Computed values

r2SCAN meta-GGA gives ScMgPdIn [F-43m, no. 216] an absorption cross section per unit volume of a small sphere in water from 400 to 700 nm of 14 μm²/μm³ and an absorption cross section per unit volume of a small sphere in water from 700 to 1350 nm of 3.0 μm²/μm³.
r2SCAN meta-GGA gives YbMgF4 [C2/c, no. 15] an absorption cross section per unit volume of a small sphere in water from 400 to 700 nm of 3.9 μm²/μm³ and an absorption cross section per unit volume of a small sphere in water from 700 to 1350 nm of 1.2 μm²/μm³.
r2SCAN meta-GGA predicts that La2Pd6Si [Immm, no. 71] has an absorption cross section per unit volume of a small sphere in water from 400 to 700 nm of 16 μm²/μm³ and an absorption cross section per unit volume of a small sphere in water from 700 to 1350 nm of 5.7 μm²/μm³.
r2SCAN meta-GGA gives La2Rh3Ga5 [Ibam] an absorption cross section per unit volume of a small sphere in water from 400 to 700 nm of 17 μm²/μm³ and an absorption cross section per unit volume of a small sphere in water from 700 to 1350 nm of 5.8 μm²/μm³.
r2SCAN meta-GGA predicts that La2Pd4AgAs3 [P-4m2, no. 115] has an absorption cross section per unit volume of a small sphere in water from 400 to 700 nm of 17 μm²/μm³ and an absorption cross section per unit volume of a small sphere in water from 700 to 1350 nm of 7.4 μm²/μm³.
r2SCAN meta-GGA gives MoRuP [P-62m] an absorption cross section per unit volume of a small sphere in water from 400 to 700 nm of 9.9 μm²/μm³ and an absorption cross section per unit volume of a small sphere in water from 700 to 1350 nm of 2.6 μm²/μm³.
r2SCAN meta-GGA predicts that HfNi6Al [P4/mmm] has an absorption cross section per unit volume of a small sphere in water from 400 to 700 nm of 13 μm²/μm³ and an absorption cross section per unit volume of a small sphere in water from 700 to 1350 nm of 2.7 μm²/μm³.
r2SCAN meta-GGA predicts that CaLaNi2Ga4 [Amm2, no. 38] has an absorption cross section per unit volume of a small sphere in water from 400 to 700 nm of 18 μm²/μm³ and an absorption cross section per unit volume of a small sphere in water from 700 to 1350 nm of 6.4 μm²/μm³.
r2SCAN meta-GGA gives Sc3CuGa3 [C2/m, no. 12] an absorption cross section per unit volume of a small sphere in water from 400 to 700 nm of 21 μm²/μm³ and an absorption cross section per unit volume of a small sphere in water from 700 to 1350 nm of 5.9 μm²/μm³.
r2SCAN meta-GGA gives MoFeNi6 [P4/mmm, no. 123] an absorption cross section per unit volume of a small sphere in water from 400 to 700 nm of 8.7 μm²/μm³ and an absorption cross section per unit volume of a small sphere in water from 700 to 1350 nm of 2.4 μm²/μm³.
r2SCAN meta-GGA predicts that La2Ru5Ga9 [I4/mmm] has an absorption cross section per unit volume of a small sphere in water from 400 to 700 nm of 12 μm²/μm³ and an absorption cross section per unit volume of a small sphere in water from 700 to 1350 nm of 4.0 μm²/μm³.
r2SCAN meta-GGA gives Rh2Zn5 [Pbam, no. 55] an absorption cross section per unit volume of a small sphere in water from 400 to 700 nm of 20 μm²/μm³ and an absorption cross section per unit volume of a small sphere in water from 700 to 1350 nm of 5.0 μm²/μm³.
r2SCAN meta-GGA predicts that Pt2InAl [Pmmm, no. 47] has an absorption cross section per unit volume of a small sphere in water from 400 to 700 nm of 17 μm²/μm³ and an absorption cross section per unit volume of a small sphere in water from 700 to 1350 nm of 6.1 μm²/μm³.
r²SCAN+rVV10 predicts that Sr2InBiAs [P21/m, no. 11] has an absorption cross section per unit volume of a small sphere in water from 400 to 700 nm of 24 μm²/μm³ and an absorption cross section per unit volume of a small sphere in water from 700 to 1350 nm of 6.9 μm²/μm³.
r2SCAN meta-GGA gives Ti2Pd5 [C2/c] an absorption cross section per unit volume of a small sphere in water from 400 to 700 nm of 10 μm²/μm³ and an absorption cross section per unit volume of a small sphere in water from 700 to 1350 nm of 4.5 μm²/μm³.
r2SCAN meta-GGA gives Ca2AgGa7 [P-4m2, no. 115] an absorption cross section per unit volume of a small sphere in water from 400 to 700 nm of 11 μm²/μm³ and an absorption cross section per unit volume of a small sphere in water from 700 to 1350 nm of 5.2 μm²/μm³.